Calculated properties

Crystal; Space group; System; Method; Result
LaPt5Ga2; Immm; -; r2SCAN; "shortest Pt–Ga distance 2.44 angstrom; shortest La–Ga distance 3.22 angstrom"
tetragonal Zr2Cu; -; -; r2SCAN; "elastic stiffness constant C11 186 GPa; elastic stiffness constant C12 65.3 GPa; elastic stiffness constant C13 92.5 GPa; elastic stiffness constant C33 155 GPa; elastic stiffness constant C44 64.2 GPa; elastic stiffness constant C66 32.8 GPa"
Th(AsO4)F; C2/m; -; r2SCAN; "valence-band hole effective mass at an angle of 14° to the reciprocal axis c* 1.8 mₑ; valence-band hole effective mass at an angle of 14° to a 4.6 mₑ; m_h* along b 12 mₑ"
Y2IrAuIn4; Amm2; 193Ir Mössbauer effect; r2SCAN; Ir Mössbauer isomer shift with respect to iridium metal -0.31 mm/s
TaV5Mo2; I4/mmm; -; r2SCAN; Mo local moment -0.07 Bohr magnetons
Sr2SnSe3; Immm; -; r2SCAN+rVV10; "m_h* along b 0.13 mₑ; c-axis hole effective mass 3.9 mₑ; m_h* along a 4.6 mₑ"
Y12Co6Ni; Im-3; -; r2SCAN; "modulus of rigidity 22.0 GPa; Young's modulus E 57.6 GPa; Poisson's ratio ν 0.31; ρ 5.50 g/cc; bulk modulus under hydrostatic loading 51.1 GPa; universal anisotropy index A^U 0.14"
Hg3BeS4; I-42m; -; r2SCAN; "average on-site IFC (Hg) 68 N/m; average on-site IFC (Be) 113 N/m; average on-site IFC (S) 128 N/m"
Tl3Bi2PuTe6; C2/m; -; r2SCAN+rVV10; atomic volume 35.1 Å3/atom
ordered Mg0.5Zn1.5PtSi; P3m1; -; r2SCAN; "Pt 5d PDOS at E_F (states/eV/Pt atom) 0.15; Zn 3d PDOS at E_F (states/eV/Zn atom) 0.006; Si 3p PDOS at E_F (states/eV/Si atom) 0.38"
YCu4Ge2; P4_2/mnm; -; r2SCAN; "interband part of Im ε(ω) at a photon energy of 3 eV 11; interband part of Im ε(ω) at a photon energy of 5 eV 8.7"
Y3Ni6Zn5; Immm; -; r2SCAN+DMFT at 600 K with a fixed double counting, paramagnetic; "PM-state E_gap (DMFT) 0.0 eV; m*/m_band (DMFT) 1.13; instantaneous local moment (DFT+DMFT) 0.953 Bohr magnetons; long-lived local magnetic moment (DMFT) 0.06 Bohr magnetons"